{"compound": "Mg2Cd3ZnO6", "space_group": "No. 10", "system": "under uniaxial strain of -1.5% in the [010] direction, other dimensions fixed", "method": "SevenNet-l3i5 (machine-learned potential)", "E_strain [meV atom⁻¹]": 1.709, "uniaxial stress σ (positive in tension) [GPa]": -3.006}
{"compound": "Sc4Ru2Sn5", "space_group": "No. 10", "method": "DFT (r2SCAN)", "B_0 [GPa]": 82}
{"compound": "SrCaSn", "space_group": "No. 62", "system": "Sr vacancy (V_Sr), Δμ at the growth limit of lowest defect ΔH_f", "method": "r2SCAN with HSE06 band edges", "energy of formation for net charge +2 with the electron chemical potential at the VBM [eV]": 2.71, "energy of formation for net charge 0 with the electron chemical potential at the VBM [eV]": 2.14, "energy of formation for net charge -1 with the electron chemical potential at the VBM [eV]": 2.15, "energy of formation for net charge -2 with the electron chemical potential at the VBM [eV]": 2.20}
{"compound": "CuGa2AsSe2", "space_group": "No. 119", "method": "HSE06+D3", "theoretical minimum direct band gap [eV]": 1.04, "theoretical band gap with SOC [eV]": 0.95, "crystallographic density D_x [g/cm³]": 5.61, "decomposition energy (negative if stable) [meV atom⁻¹]": 15}
{"compound": "ordered NaIn0.5Ga0.5Se2", "space_group": "No. 10", "method": "DFT (r2SCAN)", "ΔE_f [eV/atom]": -0.98}
{"compound": "BiTaO4", "space_group": "Cm", "method": "DFT (r2SCAN)", "single-crystal elastic constant C46 [GPa]": -4.7}
{"compound": "ScSbO4", "space_group": "No. 109", "method": "DFT (r2SCAN)", "ΔE_f [eV/atom]": -2.53}
{"compound": "LaAs2P", "space_group": "No. 6", "method": "DFT (r2SCAN)", "B_0 [GPa]": 66}
{"compound": "TaMo3", "space_group": "No. 225", "method": "WC", "density of states within about 0.2 eV of the Fermi energy [states/eV per atom]": 0.494, "Fermi velocity averaged over the Fermi surface [10⁵ m/s]": 6.860}
{"compound": "ordered AcAl0.5In0.5Te2", "space_group": "No. 6", "method": "r2SCAN+SOC", "volume per atom [Å³/atom]": 33.1}
{"compound": "cobaltous sulfide", "space_group": "No. 129", "method": "hybrid DFT (HSE06)", "max abs(m) in Co atomic spheres [μB]": 0.72}
{"compound": "RhIrGa2", "space_group": "No. 123", "method": "DFT (r2SCAN)", "Re ε_r at 633 nm wavelength": 3.9, "imaginary dielectric function ε_2(633 nm)": 16}